With the study of a defect (r²SCAN, against HSE06's band edges), we obtain for a tin dopant on a bismuth site (Sn(Bi)) in bismutocolumbite (BiNbO4) a defect formation energy at mid-gap under the most favorable growth conditions of 1.06 eV.
With a dielectric-dependent hybrid with spin–orbit coupling, we obtain for KTa0.75Nb0.25O3/PbTiO3 on KTa0.75Nb0.25O3(001) a ΔEv (KTa0.75Nb0.25O3 relative to PbTiO3) of -1.130 eV, a calculated band gap Eg of KTa0.75Nb0.25O3 of 3.450 eV and a calculated band gap Eg of PbTiO3 of 2.366 eV.
With r2SCAN meta-GGA, we obtain for ScCu5Au6 [No. 65] a partial DOS of Sc 3d states at EF per eV and Sc atom of 0.92, a partial DOS of Cu 3d states at EF per eV and Cu atom of 0.11 and a partial DOS of Au 5d states at EF per eV and Au atom of 0.10.
With r2SCAN meta-GGA, we obtain for NiAlGe [P4/nmm] a per-atom electron population of the occupied Ni(3d) states of 8.9, a Ni 3d-band center vs. EF (occupied states) of -2.50 eV, a per-atom electron population of the occupied Al(3p) states of 2.1, an Al 3p-band center vs. EF (occupied states) of -4.96 eV, a per-atom electron population of the occupied Ge(4s) states of 1.3 and a Ge 4s-band center vs. EF (occupied states) of -9.33 eV.
With r2SCAN meta-GGA, we obtain for Ag3P11 [No. 8] a harmonic average of the effective mass of holes over crystal directions of 0.353 m0.
With r2SCAN meta-GGA, we obtain for BiTeO4 [No. 5] a second-order elastic constant C46 of 3.9 GPa.
With r²SCAN+rVV10, we obtain for Cs2CuAs [No. 63] an energy spacing of the two uppermost valence bands of 0.58 eV.
With PET-OMat-S (machine-learned potential), we obtain for La2ScAg3 [P4/mmm] a c44 of 21.40 GPa, a ν_VRH of 0.379, a polycrystalline longitudinal sound velocity of 3.249 km s⁻¹, a polycrystalline transverse sound velocity of 1.435 km s⁻¹ and a Debye temperature (elastic) of 164.3 K.
With r2SCAN meta-GGA, we obtain for V3W4Mo4 [No. 12] a free-carrier plasma energy without interband screening of 6.25 eV, an unscreened plasma energy (minimum over polarisation directions) of 5.79 eV, a lowest plasmon energy ħω_pl of 10.83 eV, a localized surface plasmon resonance quality factor −ε1/ε2 at 633 nm of 0.04, a solar absorptance at zero transmittance of 35 % and a luminous transmittance of a 10 nm thick film of 17 %.
Calculations on TlAg2CrCl8 [No. 10] with HSE06 hybrid DFT yield a calculated smallest direct band-gap energy Eg,dir of 1.43 eV and a bandgap calculated with spin–orbit coupling (SOC) of 1.44 eV.
Calculations on RaZnPH [P3m1] with r2SCAN meta-GGA yield an energy spacing of the two uppermost valence bands of 0.00 eV.
Calculations on Li2GaH5 [No. 141] with r2SCAN meta-GGA yield a size of the Ga NMR quadrupolar coupling CQ of 2.46 MHz and a highest Ga NQR frequency of 1.23 MHz.